Calculations on W$_3$MoO$_{12}$ (Cm, no. 8) with CHGNet 0.3.0 (machine-learned potential) yield a volume of the unit cell of 464.2 Å³ and a number of atoms in the cell of 32.
With hybrid DFT (HSE06), we obtain for Nb2Co3Al (P63/mmc) a cell volume V of 153.6 Å³ and a number of formula units Z of 2.
With r²SCAN+D3(BJ), we obtain for TiPt$_2$Se$_6$ (C2/m, no. 12) a unit cell volume (Z = 2) of 400.4 Å³.
Calculations on Zn$_3$HfTi$_2$N$_6$ (P31m, no. 157) with r²SCANh yield a cell volume V of 132.6 Å³ and a number of formula units Z of 1.
Calculations on Ca3C3S (P1) with DFT (r2SCAN) yield a conventional cell volume (7 atoms) of 122.7 Å³.
With DFT (r2SCAN), we obtain for Ge$_3$Sb$_4$ (Fd$\bar{3}$m, no. 227) a volume of the unit cell (Z = 8) of 1597 Å³ and a volume per atom of 28.52 Å³.
Calculations on MgZn3O4 (P21/m) with MACE-MPA-0+D3(BJ) (machine-learned potential) yield a unit cell volume of 156.9 Å³, a number of atoms in the cell of 16 and a volume per atom of 9.806 Å³.
With rVV10, we obtain for Y2AlInBr8 (P-1) a volume of the unit cell of 411.4 Å³ and a number of atoms in the cell of 12.
With DFT-PBE, we obtain for ZnPbPSb (Pmm2, no. 25) a cell volume V of 117.0 Å³, a number of formula units Z of 1 and a volume per atom of 29.26 Å³.
Calculations on Y$_4$BTe$_3$ (Cmmm, no. 65) with r²SCAN+rVV10 yield a unit-cell volume of 429.9 Å³, a number of formula units Z of 2 and a volume per atom of 26.87 Å³.
With SevenNet-0+D3(BJ) (machine-learned potential), we obtain for Hf$_2$ZrTiO$_8$ (I$\bar{4}$, no. 82) a unit cell volume of 262.5 Å³, a number of formula units Z of 2 and a volume per atom of 10.94 Å³.
With DFT-PBEsol, we obtain for Sn4SSeTe2 (R3m) a volume of the conventional unit cell (hexagonal axes) of 667.9 Å³, a number of formula units Z of 3 and a volume per atom of 27.83 Å³.
With optB88-vdW, we obtain for rock-salt NiO (remark: doubtful) a unit cell volume (Z = 4) of 71.95 Å³ and a volume per atom of 8.994 Å³.
Calculations on KNa2LaI6 (R3) with DFT (LDA) yield a volume of the unit cell (hexagonal axes, Z = 3) of 1175 Å³ and a volume per atom of 39.17 Å³.
Calculations on MgCdTe2 (Amm2) with WC yield a volume of the conventional unit cell of 540.3 Å³ and a number of formula units Z of 4.
Calculations on zircon-type ErPO$_4$ with DFT (r2SCAN) yield a unit cell volume of 278.9 Å³ and a number of atoms in the cell of 24.